Computed values

[r2SCAN+rVV10] C2H6N3O4PS (Cc): CBM effective mass = 4.60 m0
[DFT-r2SCAN] BaAg2P4 (Fddd): worst-axis resistivity scaling figure of merit ρ0 × λ = 135 ×10⁻¹⁶ Ω m²
[optPBE-vdW] GaLa3C (Pm-3m): bulk modulus B = 56 GPa
[DFT-r2SCAN] Y6Ag16Al7 (Fm-3m): electric field gradient Vzz at Y = 5.79 ×10²¹ V/m², electric field gradient asymmetry η at the yttrium nucleus = 0.00
[PET-OMat-S (machine-learned potential)] Mg3Cd2ZnSe6 (P3m1): E_form = -0.94 eV per atom
[r2SCAN+rVV10] ThTe3 (Cmcm): rigidity modulus = 21 GPa, Young's modulus = 53 GPa
[r2SCAN + spin-orbit coupling] Pb2Se5 (P1), electrons (remark: The undoped crystal's own electrons and holes change the coefficient by 10 μV/K or more up to 10¹⁸ per cm³ at 300 K, up to 10¹⁹ at 600 K and up to 10²⁰ at 900 K, and the second set's often at heavier doping and lower temperature too. Those values hang on the gap, and on giving electrons and holes the same relaxation time. r2SCAN usually makes a gap too narrow. HSE06 gives these bands a gap of 0.59 eV): S (300 K, doping 1e+18 cm⁻³) = -488 uV/K, S (300 K, doping 1e+19 cm⁻³) = -328 uV/K, S (300 K, doping 1e+20 cm⁻³) = -162 uV/K, S (300 K, doping 1e+21 cm⁻³) = -30 uV/K
[DFT-r2SCAN] LaMg6Ag4 (P-6m2) (remark: metallic, and in good metals electrons carry most of the heat): K/μ = 2.77, P-wave velocity VP = 4.09 km s⁻¹, transverse elastic wave velocity vt = 2.02 km s⁻¹, Debye velocity = 2.26 km s⁻¹, Debye characteristic temperature = 242 K, minimum lattice contribution to the thermal conductivity = 0.58 W/(m K)
[DFT-r2SCAN] CoIrSb6 (C2/m): E_form = -0.27 eV per atom
[DFT-r2SCAN] beta-WB (Cmcm): hyperbolic bandwidth = 0.00 eV, C* value in CIELAB colour space = 4, lightness index L* = 82, color coordinate a* = 3, b* color value (+ yellow, − blue) = 2, minimum plasma energy over polarizations = 6.65 eV
[DFT-r2SCAN] W4NbSc (F-43m): electric field gradient Vzz at Sc = 0.00 ×10²¹ V/m², electric field gradient Vzz at Nb = 0.00 ×10²¹ V/m², electric field gradient Vzz at W = -14.2 ×10²¹ V/m², electric field gradient asymmetry η at the tungsten nucleus = 0.00
[DFT-r2SCAN] PrCuO2 (R-3m): basal-plane hole effective mass = 4.1 m0, hole eff. mass (c direction) = 1.1 m0
[r2SCAN+rVV10] palladium (110) on top of SrMg2As2 (0001): shortest interatomic distance across the interface = 2.46 angstrom, interface dipole Δ = 1.46 eV
[DFT-r2SCAN] ZnBa2O3 (C2/c): (∂Eg/∂T)_V at room temperature = -0.78 meV/K, explicit (electron-phonon) part of the zero-point shift of Eg = -413 meV, phonon-induced band gap shift at room temperature (fixed lattice, including zero-point motion) = -547 meV
[DFT-r2SCAN] In2Ag5 (P-1): N(E) within ~0.2 eV of EF = 0.267 states/eV per atom
[MACE-MPA-0+D3(BJ) (machine-learned potential)] AlPt2Hf2Sb (I-42d): E_form = -0.94 eV per atom
[r2SCAN + spin-orbit coupling] Tl2Pt2O7 (Fd-3m), holes (remark: The undoped crystal's own electrons and holes change the coefficient by 10 μV/K or more up to 10¹⁹ per cm³ at 900 K, and the second set's often at heavier doping and lower temperature too. Those values hang on the gap, and on giving electrons and holes the same relaxation time. r2SCAN usually makes a gap too narrow. HSE06 gives these bands a gap of 1.70 eV): S (300 K, doping 1e+18 cm⁻³) = 538 uV/K, S (300 K, doping 1e+19 cm⁻³) = 342 uV/K, S (300 K, doping 1e+20 cm⁻³) = 160 uV/K, S (300 K, doping 1e+21 cm⁻³) = 52 uV/K
[DFT-PBEsol] AlIn4P4As (Imm2): E_form = -0.26 eV per atom
[r2SCAN+rVV10 with HSE06 band edges] Fm-3m TiN(100) on Pm-3m BaZrO3(100) (remark: this method failed a lab check: a barrier's change between two metals on one substrate): electron Schottky barrier = 0.412 eV, hole Schottky barrier = 4.27 eV
[r2SCAN + spin-orbit coupling] Sr2P2O7 (C2/m): r2SCAN+SOC band gap = 5.57 eV
[r2SCAN+rVV10] glassy Te0.77In0.12Ge0.11 (remark: a learned potential made the glass): average BEC of Ge = 2.28 e, average BEC of In = 3.00 e, average BEC of Te = -0.79 e
[DFT-r2SCAN] RaIn4Se7 (Pc), temperature: 300: lattice contribution to the c-axis thermal conductivity at room temperature from Boltzmann transport theory at the r2SCAN level = 0.27 W/(m K)
[r2SCAN+rVV10] glassy zirconium aluminum oxynitride (Zr0.61Al0.39O0.829N0.651) (remark: a learned potential made the glass): density (d) = 4.769 g/cc, Young's modulus = 145.733 GPa, cation coordination number (mean) = 5.254, average bond length d_avg = 2.054 angstrom, formation energy = -2.568 eV per atom
[DFT-r2SCAN] MnTi2 (I4/mmm): E_form = -0.06 eV per atom